First-principles data

a-Al19Hf17.5O63.5 / r2SCAN+rVV10 (remark: a learned potential made the glass; this method failed its lab check; its conductivities tend to be low) / k_AF (T = 600 K) 1.10 W/mK
CdHg2ZnTe4 (P-4m2) / DFT (LDA) / shear modulus (VRH average) 16.49 GPa / Young's modulus (Voigt–Reuss–Hill average) 44.38 GPa / C11 73.77 GPa / C12 28.55 GPa / C13 40.99 GPa / C33 61.23 GPa
AuAsO2 (C2) / r2SCAN+rVV10 / mean net atomic charge of Au from Bader analysis 0.24 e / mean net atomic charge of As from Bader analysis 2.08 e / mean net atomic charge of O from Bader analysis -1.16 e
InAlPSb (P3m1) / DFT (r2SCAN) / hole effective mass m_h* harmonically averaged over directions 0.212 m_0 / shear modulus (VRH average) 32.32 GPa / Young's modulus (Voigt–Reuss–Hill average) 82.39 GPa / C11 108.3 GPa / C12 41.55 GPa
cubic Ti3TaN4 (Pm-3m, cubic) / DFT (PBEsol) / V/N 9.6 Å³/atom
monoclinic ZrMo2S8 (C2/m, monoclinic) / rSCAN / near-Fermi-level density of states (DOS, window half-width ≈ 0.4 eV) 0.176 states/eV per atom
rhombohedral La3YO6 (R-3, rhombohedral) / DFT (r2SCAN) / heat capacity per unit mass at room temperature 0.358 J/g·K
triclinic NaCdSe (P-1, triclinic) / r2SCAN+rVV10 / hole effective mass along a direction 13° from [1−1−1] 0.22 m_0 / hole effective mass along a direction 13° from [1−11] 3.2 m_0 / hole effective mass along a direction 20° from [11−1] 3.9 m_0